Simulation summary

| compound | symmetry | functional | average volume per atom [Å³ per atom] |
|---|---|---|---|
| ordered CoBr1.5Cl0.5 | Pmm2, #25 | r2SCAN+U+rVV10 | 27.0 |